Calculated properties

- dolomite-type BaTi(BO3)2: r2SCAN shifted to the HSE06 gap no(589 nm) 1.98, c-axis refractive index at 589 nm 1.84
- Ga2AlN2P in P3m1, neutral nitrogen vacancy (next to 3 Al and 1 Ga), supercell size: 24 atoms, reference: pure elements: DFT-HSE06 (remark: doubtful: it includes the strain energy of another functional's geometry) formation enthalpy 4.45 eV